Computed values

compound & space group & functional & total magnetic moment [μB per formula unit] \\
\hline
Pd$_{5}$B$_{2}$ & C2/c & DFT (r2SCAN) & 0.00 \\
Cs$_{4}$Cu$_{2}$Cd$_{5}$S$_{8}$ & Pnc2 & DFT (r2SCAN) & 0.00 \\
CsCl-type TiCo & - & TPSS & 0.91 \\
LiNb$_{2}$O$_{5}$ & P1 & r2SCANh & 0.00 \\